Calculated properties

Crystal & Symmetry & Method & Average volume per atom [Å3/atom] \\
\hline
Cs$_2$NbO$_3$F & I4mm, #107 & SevenNet-0 (machine-learned potential) & 19.7 \\